formula  space group  theory  remark  result
InPt9Pd2  P4/mmm, #123  r2SCAN  -  4d-projected local density of states at the Fermi level per eV per palladium atom 1.62; 5d-projected local density of states at the Fermi level per eV per platinum atom 1.35; 5s-projected local density of states at the Fermi level per eV per indium atom 0.082; 5p-projected local density of states at the Fermi level per eV per indium atom 0.10
cesium titanium trichloride  C2/m, #12  r²SCAN+U+rVV10  -  valence-band separation E_v1 − E_v2 within the VBM spin channel 0.01 eV
SnIn2Sr3Ge  Imm2, #44  BEEF-vdW  doubtful: it includes the strain energy of another functional's geometry  formation energy from the elements -0.50 eV/atom
V2Bi4O11  P-1, #2  GW (G0W0@r²SCAN)  -  calculated band-gap energy 3.72 eV